Calculated properties

* Pb2AlNbO6 [P4/mmm]: r²SCAN+rVV10 cell volume 121.3 Å³, number of formula units Z 1
* Cr2IrAu5 [I4/mmm]: DFT (r2SCAN) conventional cell volume 261.1 Å³, number of formula units Z 2
* LiBa₂NCl₂ [R3m, No. 160]: DFT (r2SCAN) unit-cell volume (hexagonal axes) 468.5 Å³, number of formula units Z 3
* CuPt-ordered InGaSb₂ [R3m, No. 160]: SevenNet-l3i5 (machine-learned potential) unit cell volume (hexagonal axes) 399.9 Å³, number of formula units Z 3